Computed values

Q: What does r2SCAN with HSE06 band edges give for a silicon vacancy in MgHgSi2P4 [I-4] (Wyckoff position 2d (0, 0.5, 0.75)) (remark: further charges may be stable)?
A: The zero-phonon line for electron capture in charge state +2 is 1.34 eV, the relaxation energy for electron capture in charge state +2 is 0.44 eV, the average vibrational quantum for electron capture by a centre of charge +2 is 23 meV, the Huang–Rhys factor (lower bound) for electron capture in the +2 charge state is 18.9, the classical barrier for electron capture by multiphonon emission at a center of charge +2 is 0.46 eV and the emission maximum assuming radiative electron capture by a center of charge +2 is 0.90 eV.